When CrRh6Sn in P4/mmm, No. 123 is calculated with rVV10, the conventional cell volume is 119.1 Å³ and the number of formula units Z is 1. We ran DFT (r2SCAN) on Mg14FeZn in P-6m2, No. 187 and found that its conventional cell volume (Z = 1) is 334.2 Å³. We ran hybrid DFT (HSE06) on Cs2SrSe2O8 in R-3m, No. 166 and found that its conventional cell volume (hexagonal axes) is 714.1 Å³ and its number of atoms in the cell is 39. We ran DFT (PBEsol) on delafossite SmCuO2 and found that its conventional cell volume (hexagonal axes) is 192.8 Å³, its number of atoms in the cell is 12 and its volume per atom is 16.06 Å³. When Na2Al2GeSb in P4mm, No. 99 is calculated with vdW-DF3-opt2, the conventional cell volume (6 atoms) is 143.1 Å³. When europium trifluoride in Pnma, No. 62 is calculated with r²SCAN0, the conventional cell volume (16 atoms) is 201.4 Å³ and the volume per atom is 12.59 Å³. We ran SevenNet-l3i5 (machine-learned potential) on PbTiO2Se in Pmm2, No. 25 and found that its conventional cell volume is 92.88 Å³ and its number of atoms in the cell is 5. We ran PET-OMat-S (machine-learned potential) on ScNbIn in I4mm, No. 107 and found that its conventional cell volume (Z = 2) is 126.2 Å³ and its volume per atom is 21.03 Å³. When Be8HgCd7Si16As32 in I-4, No. 82 is calculated with r²SCANh, the conventional cell volume is 2720 Å³ and the number of formula units Z is 2. We ran DFT (r2SCAN) on RuRhCoAl in P3m1 and found that its conventional cell volume is 52.80 Å³, its number of atoms in the cell is 4 and its volume per atom is 13.20 Å³. When ScTaB4 in Pmmm, No. 47 is calculated with DFT (r2SCAN), the conventional cell volume is 56.22 Å³ and the number of atoms in the cell is 6. We ran DFT (LDA) on scandia in R-3c, No. 167 and found that its conventional cell volume (hexagonal axes, Z = 6) is 335.9 Å³. When ThTe2Br2 in C2/m is calculated with r²SCAN+rVV10, the conventional cell volume (20 atoms) is 708.4 Å³. When Ba2LaTaO6 in R-3, No. 148 is calculated with PET-OMat-S (machine-learned potential), the conventional cell volume (hexagonal axes, Z = 3) is 497.3 Å³. When Y2GeC in P6_3/mmc, No. 194 is calculated with DFT (r2SCAN), the conventional cell volume is 167.3 Å³ and the number of atoms in the cell is 8. We ran DFT (PBEsol) on Ta6NiAl in Pm-3, No. 200 and found that its conventional cell volume is 132.1 Å³ and its number of formula units Z is 1.